Calculations on Pd2AuBi (Fm-3m, no. 225) with SCAN+rVV10 yield a density of states within about 0.2 eV of the Fermi level of 0.346 states/eV per atom and a mean Fermi velocity of 8.381 10⁵ m/s.

Calculations on Ta2WSiTe6 (Pnma, no. 62) with r2SCAN+rVV10 yield a barrier to sliding of 2.64 meV/Å² and a barrier to sliding, at the harder gap if there are two of 2.64 meV/Å².

With DFT (r2SCAN), we obtain for Zr4InGe (P4/mcc) a resistivity times mean free path along worst axis of 19.4 ×10⁻¹⁶ Ω m².

With r2SCAN with HSE06 band edges, we obtain for F replacing O in CaAs2O6 (P-31m, no. 162) (remark: further charges may be stable) an emission width at 300 K (hole capture at charge -1) of 0.78 eV.

With hybrid DFT (HSE06), we obtain for LaRu2Ga3 (P6/mmm, no. 191) a volume of 17.9 Å³ per atom.

Calculations on BaSr2Ca (Fm-3m, no. 225) with DFT (r2SCAN) yield an elastic constant (C11) of 16.8 GPa, an elastic constant (C12) of 9.9 GPa and an elastic constant (C44) of 13.9 GPa.

Calculations on MgCd2S2Te (P3m1, no. 156) (under an applied pressure of 1.5 GPa) with DFT-PBEsol yield a lowest optical phonon at the zone centre (negative if imaginary) of 27.49 cm⁻¹.

With r2SCAN+rVV10, we obtain for CrTi3Te8 (R-3m, no. 166) a states at the Fermi level per eV per atom of its element (Cr 3d) of 0.17, a states at the Fermi level per eV per atom of its element (Ti 3d) of 0.41, a states at the Fermi level per eV per atom of its element (Te 5s) of 0.003 and a states at the Fermi level per eV per atom of its element (Te 5p) of 0.24.